Calculated properties

MnAu3Cu (space group C2/c, #15); SevenNet-0 (machine-learned potential) (remark: doubtful: it relaxed to a cell whose proportions differ from the given one's by over 8%); conventional cell volume (Z = 4) 325.7 Å³; volume per atom 16.29 Å³
ZrNbCAs (space group P63mc, #186); PET-MAD-S 1.6 (machine-learned potential); volume of the conventional unit cell 122.4 Å³; number of formula units Z 2; volume per atom 15.30 Å³
Hf3Ti3GeSi2 (space group P-62m, #189); r2SCAN; volume of the conventional unit cell (9 atoms) 155.6 Å³; volume per atom 17.29 Å³
MgCoGa (space group I4mm, #107); SevenNet-0 (machine-learned potential) (remark: doubtful: it relaxed to a cell whose proportions differ from the given one's by over 8%); cell volume V 88.57 Å³; number of atoms in the cell 6
YCuZn5 (space group P4/mmm); r²SCAN+rVV10+SOC; cell volume V (7 atoms) 118.6 Å³
half-Heusler TiCoSb; PET-OMAD-S (machine-learned potential); cell volume 196.9 Å³; number of formula units Z 4
Pd5In2Ge (space group Pbam); r2SCAN; volume of the unit cell 258.9 Å³; number of formula units Z 2
Ba4Tl3InSb4 (space group Cm, #8); r2SCAN; unit cell volume 930.4 Å³; number of atoms in the cell 24